At the r2SCAN meta-GGA level, Pb3Sn2Se5 (I4/mmm) shows a lattice constant a of 4.327 Å, a lattice constant c of 30.60 Å, a density of 7.268 g/cm³, a mean distance to the nearest neighbour of 3.024 Å, a shortest distance from Se to its first shell of neighbours of 2.994 Å and a longest distance from Se to its first shell of neighbours of 3.145 Å.
According to optB86b-vdW, LiHf3Te6 (P-3m1) has a volume of 27.6 Å³ per atom.
According to r2SCAN meta-GGA, Ac2N2Te (C2/c) has a hole mass (along b) of 0.34 m_e, a hole mass (at 11° from [10−1]) of 1.3 m_e and a hole mass (at 29° from [101]) of 7.3 m_e.
In experiments on BeO (bromellite, P63mc), the formation enthalpy is -145.7 kcal/mol. According to r2SCAN meta-GGA, β-beryllium oxide has an energy of formation of -2.96 eV per atom.
According to r2SCAN meta-GGA, Ca2MgCu4Si3 (P-4m2) has a quadrupole coupling size (Mg) of 4.51 MHz and a highest NQR line (Mg) of 1.35 MHz.
At the r²SCAN+U and HSE06 level, TmFeO3 (Pnma) shows a highest polar longitudinal frequency of 680 cm-1.
According to HSE06 hybrid DFT, AuSnSb (P3m1) (remark: doubtful: it includes the strain energy of another functional's geometry) has an energy relative to the P-43m structure of -54.80 meV/atom.
According to r²SCAN+U, Pa2NpO6 (P-3m1) has a wavelength (dip in reflectance) of 520 nm and a reflectance (dip in reflectance) of 11 %.
According to r²SCAN+rVV10, IrPtBi4 (P2/m) has an elastic constant (C46) of 12.9 GPa.
At the r2SCAN meta-GGA level, Rb2KAgF6 (I4/m) shows a mean spins with what they induce (Ag) of 2 μB.
According to r²SCAN+rVV10, K2CuVSe4 (Fddd) has an electron mass (along a) of 1.5 m_e, an electron mass (along b) of 2.2 m_e and an electron mass (along c) of 13 m_e.
At the r2SCAN meta-GGA level, CoCr2Se3S (Cm) shows a rms displacement at 298 K (Co, a) of 0.104 Å, a rms displacement at 298 K (Co, b) of 0.112 Å, a rms displacement at 298 K (Co, c) of 0.096 Å, a rms displacement at 298 K (Cr, a) of 0.082 Å, a rms displacement at 298 K (Cr, b) of 0.075 Å and a rms displacement at 298 K (Cr, c) of 0.078 Å.